We ran HSE06 on PbMgF₆ (R3̄) and found that its calculated minimum direct band gap is 5.49 eV.

When ordered NaLiPS₃ (C2/m) is calculated with HSE06, the calculated minimum direct band gap is 4.07 eV.